First-principles data

formula & symmetry & method & result \\
\hline
monoclinic Al2 As1 In1 Sb2 & Cm & DFT (LDA) & unit cell volume (Z = 2) 331.8 Å³ \\
orthorhombic Cu2 Sn1 Te3 & Imm2 & r2SCAN+rVV10 & cell volume (Z = 2) 338.6 Å³ \\
orthorhombic Cd2 Hf1 O4 & Pnma & DFT-r2SCAN & cell volume 360.4 Å³; number of atoms in the cell 28 \\
monoclinic KMgPO₄·H₂O & Pc & r2SCAN+rVV10 & unit-cell volume (Z = 2) 214.2 Å³; volume per atom 10.71 Å³ \\
rhombohedral Ca1 Mg1 P2 Se6 & R3 & rev-vdW-DF2 & unit-cell volume (hexagonal axes) 758.1 Å³; number of formula units Z 3 \\
tetragonal Li1 Rb1 Te2 Zn1 & I4̄m2 & PET-OMAD-S (machine-learned potential) & unit cell volume 286.3 Å³; number of formula units Z 2 \\
Mg2WRh3 & P4/mmm & DFT-r2SCAN & volume of the conventional unit cell 88.08 Å³; number of formula units Z 1 \\
monoclinic Bi3 S3 Sc1 Te3 & Pm & r2SCAN+rVV10 & volume of the unit cell 294.9 Å³; number of formula units Z 1 \\
Pd3Si4 & R-3m & PET-MAD-S 1.6 (machine-learned potential) & unit cell volume (hexagonal axes, Z = 3) 330.5 Å³ \\
L12 Cu3Au & Pm-3m & BLYP & unit-cell volume (4 atoms) 57.68 Å³ \\
trigonal Hf3 Pd12 Ti1 & P3̄m1 & r2SCAN+D3(BJ)-ATM & unit cell volume 246.6 Å³; number of formula units Z 1 \\
BaAgPO4 & P-421m & DFT-HSE06 & unit cell volume (Z = 2) 265.9 Å³ \\